Q: What does r²SCAN+rVV10 give for Pnma SrZnO2(100) on C2/c LuNbO4(010)?
A: The ideal work of separation is 1.14 J/m², the shortest nearest-neighbor distance across the interface is 2.09 Å and the interfacial dipole shift is -2.32 eV.

Q: What does r²SCAN+rVV10 and r²SCAN give for AgAlSiTe4 (I-4) (remark: signs depend on the cell's orientation)?
A: The piezoelectric tensor component e14 is 0.07 C/m2, the piezoelectric tensor component e15 is 0.03 C/m2, the piezoelectric tensor component e31 is 0.02 C/m2 and the piezoelectric tensor component e36 is 0.04 C/m2.